Computed values

hexagonal AuSe2 (P63/mmc) was studied in DFT-r2SCAN, where its cell volume V (Z = 2) equals 146.9 Å³. Within SCAN+rVV10, monoclinic CaMnSe2O8 (C2/m) is found to have a cell volume V of 328.6 Å³ and a number of atoms in the cell of 24. Within MACE-MPA-0 (machine-learned potential), tetragonal Ba4PbTi5O15 (P4/mmm) is found to have a cell volume V of 325.0 Å³ and a number of formula units Z of 1. Within DFT-r2SCAN, cubic Ta3Pd (Pm-3n) is found to have a cell volume V of 138.2 Å³, a number of formula units Z of 2 and a volume per atom of 17.28 Å³. Within DFT-HSE06, tetragonal LaAu2Si2 (I4/mmm) is found to have a cell volume V (Z = 2) of 194.5 Å³ and a volume per atom of 19.45 Å³. Within SevenNet-l3i5 (machine-learned potential), hexagonal Y2SnC (P63/mmc) is found to have a cell volume V (8 atoms) of 178.0 Å³. hexagonal ZnAl2B6 (P63/mmc) was studied in DFT-PBEsol, where its cell volume V equals 155.2 Å³ and its number of atoms in the cell equals 18. Within DFT-r2SCAN, tetragonal Zr2W3TiC6 (P4mm) is found to have a cell volume V of 133.9 Å³ and a number of atoms in the cell of 12. orthorhombic ordered Mg0.4Zn0.6Se0.2Te0.8 (Imm2) was studied in PET-MAD-S 1.6 (machine-learned potential), where its cell volume V (20 atoms) equals 582.4 Å³. monoclinic Sr2CaPbSe4 (P2/m) was studied in DFT-r2SCAN, where its cell volume V (Z = 1) equals 236.2 Å³. monoclinic WMoAs2I2 (Pm) was studied in PBE+D3(BJ), where its cell volume V equals 268.9 Å³, its number of formula units Z equals 2 and its volume per atom equals 22.41 Å³. Within DFT-r2SCAN, hexagonal In3AlO6 (P-6m2) is found to have a cell volume V of 122.1 Å³ and a number of formula units Z of 1. Within DFT (LDA), orthorhombic TaWMo (Fmm2) is found to have a cell volume V (12 atoms) of 190.5 Å³ and a volume per atom of 15.88 Å³. hexagonal CsNiO3 (P63/mmc) was studied in DFT-r2SCAN, where its cell volume V (10 atoms) equals 166.7 Å³. trigonal KNiCoCl6 (P312) was studied in r2SCAN+U+rVV10, where its cell volume V equals 218.4 Å³, its number of formula units Z equals 1 and its volume per atom equals 24.27 Å³. monoclinic Ag2ZnGeTe4 (Pc) was studied in r2SCAN+rVV10, where its cell volume V (16 atoms) equals 479.7 Å³. Within r2SCAN+rVV10, tetragonal LaPd2GaGe (P4/nmm) is found to have a cell volume V (10 atoms) of 192.4 Å³. Within DFT-r2SCAN, Sc5As4Se (Immm) is found to have a cell volume V (20 atoms) of 409.4 Å³. trigonal ordered Al2.5Ga0.5N2P (P31m) was studied in DFT-r2SCAN, where its cell volume V (12 atoms) equals 161.1 Å³. Within Stillinger-Weber (force field), monoclinic CdZn5S4Se2 (Cm) is found to have a cell volume V (24 atoms) of 520.6 Å³. Within BLYP, tetragonal NdB4 (neodymium tetraboride) (P4/mbm) is found to have a cell volume V of 221.8 Å³ and a number of atoms in the cell of 20. Within DFT-r2SCAN, monoclinic Ti6O11 (C2/m) is found to have a cell volume V of 378.4 Å³ and a number of atoms in the cell of 34. Mn2Rh4PtAlB2 (P2/m) was studied in DFT-r2SCAN, where its cell volume V equals 252.4 Å³ and its number of formula units Z equals 2. Within DFT-r2SCAN, trigonal CuBeAlO3 (P3m1) is found to have a cell volume V of 52.86 Å³ and a number of atoms in the cell of 6.